First-principles data

| crystal | symmetry | theory | result |
|---|---|---|---|
| yttrium iron phosphide Y2Fe12P7 | #174 | r²SCAN | largest on-site spin moment (sphere-integrated) 2.81 μ_B |
| lutetium yttrium oxide Lu11Y5O24 | #5 | r²SCAN | elastic constant C46 -0.1 GPa |